ZrMg3N (P3m1, no. 156)
functional: r²SCAN+rVV10
unit cell volume: 183.0 Å³
number of formula units Z: 2

AgIn2BiSe2 (I-4m2)
functional: r²SCAN+SOC
unit cell volume: 377.7 Å³
number of atoms in the cell: 12

GaPt12Pd3 (P4/mmm, no. 123)
functional: DFT (r2SCAN)
unit-cell volume (16 atoms): 241.6 Å³

Ni2OSBr2 (Pmm2, no. 25)
functional: optB88-vdW
volume of the unit cell (6 atoms): 110.1 Å³
volume per atom: 18.35 Å³

delafossite InAgO2
functional: PET-OMAD-S+D3(BJ) (machine-learned potential)
volume of the unit cell (hexagonal axes, Z = 3): 172.2 Å³

CaC2N2SeS (P-1)
functional: DFT (r2SCAN)
remark: doubtful: it relaxed to a cell whose proportions differ from the given one's by over 8%
cell volume V: 254.8 Å³
number of atoms in the cell: 14
volume per atom: 18.20 Å³

MgIn6Ga2 (Immm)
functional: DFT (r2SCAN)
conventional cell volume (18 atoms): 437.2 Å³
volume per atom: 24.29 Å³

ordered Mg0.5Zn0.5Se (R-3m, no. 166)
functional: DFT (r2SCAN)
cell volume (hexagonal axes): 236.1 Å³
number of atoms in the cell: 12

RuTiTe (F-43m, no. 216)
functional: DFT-PBEsol
unit cell volume: 222.2 Å³
number of formula units Z: 4

TiSrO3 (P4mm, no. 99)
functional: SevenNet-0+D3(BJ) (machine-learned potential)
volume of the unit cell: 60.16 Å³
number of atoms in the cell: 5
volume per atom: 12.03 Å³

AuRbS2 (P4/mbm, no. 127)
functional: PET-MAD-S 1.6 (machine-learned potential)
unit cell volume (8 atoms): 214.4 Å³
volume per atom: 26.80 Å³

K4Nb3SbO12 (R3m)
functional: DFT (r2SCAN)
volume of the conventional unit cell (hexagonal axes, Z = 3): 766.2 Å³

HfWO4 (F222)
functional: DFT-PBEsol
unit cell volume (24 atoms): 295.1 Å³

CrNaS2 (P6_3mc, no. 186)
functional: DFT-PBE
unit cell volume (8 atoms): 144.1 Å³
volume per atom: 18.01 Å³

IrCuAl (F-43m)
functional: DFT-PBEsol
cell volume (12 atoms): 178.9 Å³
volume per atom: 14.91 Å³

Re4Ge3 (I-43d, no. 220)
functional: DFT (r2SCAN)
cell volume V (28 atoms): 425.6 Å³

Ir6Ba4O19 (I23, no. 197)
functional: DFT (r2SCAN)
volume of the unit cell (58 atoms): 839.8 Å³

Hg3CaAs6O18Br2 (P-1, no. 2)
functional: r²SCAN+rVV10
volume of the unit cell (60 atoms): 859.2 Å³

PdLiP (F-43m, no. 216)
functional: DFT-PBEsol
unit cell volume (12 atoms): 173.5 Å³

GaIn2Sc3N6 (C2/m, no. 12)
functional: SevenNet-l3i5 (machine-learned potential)
cell volume V: 282.4 Å³
number of formula units Z: 2
volume per atom: 11.77 Å³

Al13Zn16 (I-43m, no. 217)
functional: DFT (r2SCAN)
volume of the conventional unit cell (Z = 2): 917.0 Å³

Nd2Dy2Bi2O8BrCl (P4mm)
functional: DFT (r2SCAN)
unit cell volume: 282.6 Å³
number of atoms in the cell: 16
volume per atom: 17.66 Å³

CrLi2F4 (Immm, no. 71)
functional: r²SCAN+U
unit cell volume: 170.1 Å³
number of atoms in the cell: 14

AuCa3 (Pnma, no. 62)
functional: DFT (r2SCAN)
unit cell volume: 527.0 Å³
number of atoms in the cell: 16

PdScP (Pnma, no. 62)
functional: DFT (r2SCAN)
volume of the unit cell (Z = 4): 189.3 Å³

Tm3NiSi3 (C2/m)
functional: DFT-PBE
volume of the unit cell (Z = 4): 529.8 Å³

Mg2Sr2As3 (C2/m, no. 12)
functional: r²SCAN+rVV10
unit cell volume: 720.2 Å³
number of atoms in the cell: 28
volume per atom: 25.72 Å³

Ti2Ni2GeSi3 (Pm)
functional: DFT-PBEsol
unit cell volume: 108.5 Å³
number of formula units Z: 1

NiPtRu2 (Pmmm, no. 47)
functional: PET-OMAD-S (machine-learned potential)
unit cell volume: 52.37 Å³
number of atoms in the cell: 4
volume per atom: 13.09 Å³

SbBN2 (P-6m2, no. 187)
functional: vdW-DF-cx
conventional cell volume (4 atoms): 49.16 Å³

V2HfCaO8 (I-4m2, no. 119)
functional: hybrid DFT (HSE06)
volume of the conventional unit cell: 297.4 Å³
number of formula units Z: 2

PtBr2F2 (P2_1/c, no. 14)
functional: rev-vdW-DF2
cell volume: 402.6 Å³
number of atoms in the cell: 20
volume per atom: 20.13 Å³